Calculated properties

FeHfCl6 (C2/c, #15) by r²SCAN+U+rVV10 → monolayer electron affinity 4.12 eV, net moment μ_net of the free-standing layer 4 μB per formula unit, monolayer thickness between outermost atomic centers 2.87 Å, interlayer spacing in the crystal 5.84 Å, shortest interlayer contact 3.65 Å
ZrNAt (Pmmn, #59) by r²SCAN+rVV10 → monolayer electron affinity 4.26 eV, monolayer thickness between outermost atomic centers 6.47 Å, monolayer strain on release from the crystal 0.0 %, interlayer spacing in the crystal 9.71 Å, shortest interlayer contact 4.28 Å
GaGeTe (R-3m) by r²SCAN+rVV10 → monolayer electron affinity 3.91 eV, monolayer thickness between outermost atomic centers 8.17 Å, monolayer strain on release from the crystal 0.0 %, interlayer spacing in the crystal 11.69 Å, shortest interlayer contact 4.23 Å